First-principles data

trigonal strontium ruthenium oxide (SrRu₂O₆) (space group P3̄1m)
functional: r²SCAN
mean-field ordering temperature: 820 K
Weiss constant θ: -894 K
magnon band width: 170 meV
lowest spin-wave speed c_min: 7.2 km/s

tetragonal MgCrNi₆ intermetallic (space group P4/mmm)
functional: r²SCAN
mean-field ordering temperature: 413 K
Weiss constant θ: 413 K
magnon band width: 152 meV

BaCa2MnSe4 (space group Cmcm)
functional: r²SCAN
mean-field ordering temperature: 179 K
Weiss constant θ: -210 K

Sc2As (space group P-62m)
functional: r²SCAN
mean-field ordering temperature: 273 K
Weiss constant θ: 269 K
magnon band width: 512 meV

tetragonal SrFe₂AsP (space group I4mm)
functional: r²SCAN
mean-field ordering temperature: 553 K
Weiss constant θ: -1170 K
magnon band width: 367 meV
maximum spin wave speed c_max: 110 km/s

AuCrS2 (space group R-3m)
functional: r²SCAN
mean-field ordering temperature: 122 K
Weiss constant θ: 86 K
magnon band width: 36 meV
maximum spin wave speed c_max: 3.4 km/s

VWFe2 (space group P4/mmm)
functional: r²SCAN
mean-field ordering temperature: 1130 K
Weiss constant θ: -1080 K
magnon band width: 614 meV

MgTaCo4 (space group F-43m)
functional: r²SCAN
mean-field ordering temperature: 1090 K
Weiss constant θ: 1090 K

hexagonal scandium gallium antimonide (Sc₆GaSb₂) (space group P6̄2m)
functional: r²SCAN
mean-field ordering temperature: 869 K
Weiss constant θ: 844 K
magnon band width: 897 meV

orthorhombic VBi intermetallic (space group Pmma)
functional: r²SCAN
mean-field ordering temperature: 773 K
Weiss constant θ: -1300 K
magnon band width: 519 meV

hexagonal Ta₂Ni₃Al intermetallic (space group P6₃/mmc)
functional: r²SCAN
mean-field ordering temperature: 325 K
Weiss constant θ: 324 K
magnon band width: 610 meV

Ba2V3O8(OH) (space group P21/m)
functional: r²SCAN+U
mean-field ordering temperature: 46 K
Weiss constant θ: -46 K
magnon band width: 12 meV
maximum spin wave speed c_max: 5.6 km/s

orthorhombic barium nickel protactinium sulfide (Ba₂NiPaS₅) (space group Cmc2₁)
functional: r²SCAN
mean-field ordering temperature: 150 K
Weiss constant θ: -130 K
magnon band width: 99 meV
maximum spin wave speed c_max: 59 km/s

rhombohedral magnesium indium chromium sulfide (Mg₂In₃CrS₈) (space group R3̄m)
functional: r²SCAN
mean-field ordering temperature: 12 K
Weiss constant θ: -23 K
magnon band width: 3.0 meV
maximum spin wave speed c_max: 2.8 km/s
lowest spin-wave speed c_min: 0.20 km/s

hexagonal Sc₆RhBi₂ intermetallic (space group P6̄2m)
functional: r²SCAN
mean-field ordering temperature: 270 K
Weiss constant θ: 270 K
magnon band width: 201 meV

tetragonal Sc₃CuIn₂ intermetallic (space group P4/mmm)
functional: r²SCAN
mean-field ordering temperature: 284 K
magnon band width: 694 meV

tetragonal strontium iron titanium oxide (Sr₂FeTiO₆) (space group P4/mmm)
functional: r²SCAN
mean-field ordering temperature: 843 K